First-principles data

We ran r2SCAN on Al2GaAsP2 (I-4m2) and found that its cell volume V is 254.5 Å³ and its number of formula units Z is 2.